Calculations on GeS2 (Ibam) with DFT-r2SCAN yield a conventional cell volume of 339.8 Å³ and a number of formula units Z of 4.